Calculated properties

At the r²SCAN level, CrB-type NdPt shows a density of 11.71 g/cm³, an E_hull (compound itself excluded from the hull) of 5 meV per atom and a DOS(EF) of 0.65 per eV per atom.